{"formula": "La₆Co₂Ge", "sg": "Immm", "xc": "r2SCAN", "resistivity × MFP, worst axis [×10⁻¹⁶ Ω m²]": 51.0}
{"formula": "WAlSi", "sg": "P3₂12", "xc": "r2SCAN", "square root of the Fermi-surface average of v_F² [10⁵ m/s]": 3.28, "plasma energy along the a direction [eV]": 2.58, "unscreened plasma frequency along b [eV]": 2.58, "Drude plasma frequency for E ∥ c [eV]": 4.10}
{"formula": "CsCuCm2S4", "sg": "Cmcm", "xc": "r²SCAN+rVV10", "largest sphere-integrated spin magnetic moment [Bohr magnetons]": 6.65, "energy difference E_non-AM − EAM between the most stable non-altermagnetic and altermagnetic orders [meV per magnetic atom]": -13}
{"formula": "TlAcF₄", "sg": "I4₁/amd", "xc": "r2SCAN", "nearest-neighbour Ac–F distance [Å]": 2.53, "nearest-neighbour Tl–F distance [Å]": 2.82}
{"formula": "Ti₂NbCo₄Ag", "sg": "P2/m", "xc": "PBEsol", "average distance d_avg from Ti to the 8 nearest atoms [Å]": 2.523, "average distance d_avg from Nb to the 8 nearest atoms [Å]": 2.585}
{"formula": "Co₈Cu", "sg": "I4/mmm", "xc": "r²SCAN + spin-orbit coupling", "spin magnetization [T]": 1.76}
{"formula": "Sc₃NiPt₂In₃", "sg": "P6̄2m", "xc": "PBEsol + spin-orbit coupling", "electron–phonon coupling constant λ": 0.49, "partial λ of the lowest three phonon branches relative to λ_tot [%]": 32, "SC transition temperature (Tc) [K]": 0.72, "superconducting Tc from anisotropic theory [K]": 0.87, "McMillan Tc [K]": 0.89, "critical temperature Tc estimated with the Allen–Dynes equation [K]": 0.91}
{"formula": "Ba3LaInW2O12", "sg": "R3m", "xc": "r2SCAN", "E_hull [meV per atom]": 50, "cohesive energy of the solid [eV/atom]": 6.13, "crystallographic density Dx [g/cm^3]": 7.77, "formation energy per atom including spin-orbit coupling [eV/atom]": -2.834}
{"formula": "YFeNiGe₂", "sg": "I4̄m2", "xc": "r2SCAN", "d ln μ/d ln V of the magnetic moment μ": 1.09, "incompressibility K [GPa]": 116}
{"formula": "TlZnSnBr5", "sg": "C2/c", "xc": "r²SCAN+rVV10", "calculated band gap [eV]": 2.64}
{"formula": "La5Zn2O2", "sg": "Ima2", "xc": "r²SCAN+rVV10", "C44 [GPa]": 24.1, "C55 [GPa]": 22.8, "C66 [GPa]": 9.0}
{"formula": "Nb₄AlB", "sg": "P4/mcc", "xc": "r2SCAN", "C_abs/V of a small sphere in water (400–700 nm) [μm²/μm³]": 12, "C_abs/V of a small sphere in water (700–1350 nm) [μm²/μm³]": 3.4}
{"formula": "BiSc(BO₃)₂", "sg": "R3̄", "case": "O-site vacancy (VO), Δμ at the growth limit of lowest defect ΔHf", "xc": "r²SCAN with HSE06 band edges", "remark": "further charges may be stable", "formation energy for EF in the middle of the band gap [eV]": 2.40}
{"formula": "C₁₉H₁₁N₃", "sg": "P1̄", "xc": "r²SCAN+rVV10", "Bader volume averaged over C sites [Å^3]": 10.5, "Bader volume averaged over H sites [Å^3]": 6.1, "Bader volume averaged over N sites [Å^3]": 22.1}
{"formula": "amorphous Zr2Al2O7", "case": "interstitial B", "xc": "HSE06", "remark": "this method missed its lab check; a learned potential made the glass; only 3 of 6 sites gave a value", "site-to-site standard deviation of the vertical transition level (+2 → +3) relative to the valence band maximum [eV]": 0.30}
{"formula": "BaAgF₅", "sg": "P1̄", "xc": "r2SCAN", "C11 [GPa]": 55.2, "C12 [GPa]": 31.7, "C13 [GPa]": 23.1, "C22 [GPa]": 44.4, "C23 [GPa]": 31.6, "C33 [GPa]": 79.6}
{"formula": "FePt₆Ag", "sg": "P4/mmm", "xc": "r2SCAN", "Fe 3d PDOS per atom integrated over occupied states": 6.4, "Fe 3d-band center vs. EF (occupied states) [eV]": -4.11, "Pt 5d PDOS per atom integrated over occupied states": 9.0, "Pt 5d-band center vs. EF (occupied states) [eV]": -3.35, "Ag 4d PDOS per atom integrated over occupied states": 9.8, "Ag 4d-band center vs. EF (occupied states) [eV]": -4.48}
{"formula": "PbCuAsO₄", "sg": "P2/c", "xc": "HSE06+D3", "calculated lowest direct bandgap [eV]": 3.11, "crystallographic density Dx [g/cm^3]": 6.09, "energy relative to competing phases [meV per atom]": 30}
{"formula": "ScAl7N8", "sg": "Cm", "case": "Tm on Sc's site, in the growth that favours it most", "xc": "r²SCAN with HSE06 band edges", "formation energy E_f of the defect with charge +1 for a Fermi level at the top of the valence band [eV]": -0.03, "formation energy E_f of the defect with charge 0 for a Fermi level at the top of the valence band [eV]": 0.69, "formation energy E_f of the defect with charge -1 for a Fermi level at the top of the valence band [eV]": 6.30, "formation energy E_f of the defect with charge -2 for a Fermi level at the top of the valence band [eV]": 12.11}
{"formula": "Ra3MnO5", "sg": "I4/mcm", "xc": "r²SCAN+U", "hole eff. mass (ab plane) [m_0]": 4.6, "mh* along c [m_0]": 1.3}
{"formula": "Cs2ZnBr4", "sg": "P21/m", "xc": "r²SCAN+rVV10", "hole effective mass along b [m_0]": 0.44, "mh at 5° to [100] [m_0]": 11, "hole mass 5° off the ab-plane normal [m_0]": 16}
{"formula": "TiW₃", "sg": "P4/mmm", "xc": "PBEsol + spin-orbit coupling", "superconducting pairing gap [meV]": 0.062, "London penetration depth λL [nm]": 34, "coherence length [nm]": 1400, "electronic specific heat coefficient γ including electron-phonon enhancement [mJ/(K² mol of formula units)]": 12, "sum of the spin-up and spin-down DOS at the Fermi energy [per eV per atom]": 0.87, "plasma energy ħω_p [eV]": 6.8}
{"formula": "GeAt₄O₁₂", "sg": "P1̄", "case": "F-on-O substitution (FO), Wyckoff 2i, x = 0.27, y = 0.11, z = 0.55, at equilibrium with the decomposition phases", "xc": "r²SCAN with HSE06 band edges", "formation energy E_f of the defect with charge +1 for a Fermi level at the top of the valence band [eV]": -1.84, "formation energy E_f of the defect with charge -1 for a Fermi level at the top of the valence band [eV]": 3.25}
{"formula": "Li2BeI4", "sg": "I-42m", "xc": "r²SCAN shifted to the HSE06 gap + spin-orbit coupling", "E_onset (direct absorption, α = 1/μm) [eV]": 5.37, "calculated optical absorption onset relative to Eg [eV]": 0.38, "E_onset (direct absorption, α = 10/μm) [eV]": 5.74, "linear absorption coefficient (direct transitions, 589 nm) [per μm]": 0.00, "photovoltaic efficiency limit of a 0.5 μm film from direct optical transitions [%]": 0.0}
{"formula": "Ca₈AsP₃I₄", "sg": "R3̄m", "case": "Ca-site vacancy (VCa), 6c position, (x, y, z) = (0, 0, 0.27), growth chemical potentials minimizing the defect's E_form", "xc": "r²SCAN+rVV10 with HSE06 band edges", "formation energy for EF in the middle of the band gap [eV]": 2.24}
{"formula": "Mg₂Ga₂O₅", "sg": "C2/m", "xc": "r2SCAN", "formation energy from the elements [eV/atom]": -2.51}
{"formula": "Cs2Rb2Au2AsP", "sg": "Pm", "xc": "EV93", "average high-frequency dielectric constant": 6.108, "n_avg (long-wavelength limit, mean over directions)": 2.471}
{"formula": "ordered BaMg₀.₈Zn₀.₂", "sg": "P4/mmm", "xc": "r2SCAN", "C11 [GPa]": 27.1, "C12 [GPa]": 11.6, "C13 [GPa]": 13.8, "C33 [GPa]": 26.2, "C44 [GPa]": 17.8, "C66 [GPa]": 17.1}
{"formula": "Gd₂TiO₅", "sg": "Pnma", "case": "(001)-oriented surface, O-terminated, with Gd beneath, from the bulk band edges", "xc": "r2SCAN", "surface electron affinity χ [eV]": 1.85}
{"formula": "La₃ScP₅", "sg": "P6₃/mcm", "xc": "r2SCAN", "ħω_p [eV]": 4.00, "rms electron group velocity at EF [×10⁵ m/s]": 7.00, "ρλ [×10⁻¹⁶ Ω m²]": 23.1, "lowest plasma frequency ωp [eV]": 2.43, "maximum plasma frequency [eV]": 6.01, "ρ0λ along the best axis [×10⁻¹⁶ Ω m²]": 11.1}
{"formula": "Zn₃P₂ (001) (P4₂/nmc)/Ge (100) (Fd3̄m)", "xc": "r²SCAN+rVV10 with HSE06 band edges", "barrier height for holes going from Zn₃P₂ to Ge [eV]": -0.875, "barrier height for electrons going from Ge to Zn₃P₂ [eV]": -0.374}
{"formula": "Cmc21 K2Se3(010) on I-4 Cu2ZnSnS4(100), fit 2", "xc": "r²SCAN+rVV10", "d_min (film–substrate) [Å]": 2.20}